DFT results

| crystal | symmetry | case | functional | average lattice thermal conductivity at 300 K (BTE, r2SCAN) with the atomic mass of one element changed [W/(m K)] | largest eigenvalue of κ_lat (r2SCAN, phonon BTE, T = 300 K, one element's mass altered) [W/(m K)] | κ_lat along the lowest-conductivity axis (T = 300 K, BTE, r²SCAN, mass of one atomic species changed) [W/(m K)] | κ_lat anisotropy ratio (max/min) at 300 K from the r2SCAN phonon BTE with mass substitution on a single element | r2SCAN BTE isotope-pure κ_ph at T = 300 K, averaged over directions, with one element assigned a different mass [W/(m K)] | average frequency-normalised phonon broadening at 300 K from Boltzmann transport in r2SCAN with a modified mass for one element [%] |
|---|---|---|---|---|---|---|---|---|---|
| PdGe2O6 | P4_2/mnm, No. 136 | temperature: 300, grain: 20, mass of: Pd, mass: 54.9 | Boltzmann equation in r2SCAN, with Pd's mass set to 54.9 | 33.53 | 40.33 | 30.13 | 1.34 | 35.32 | 0.72 |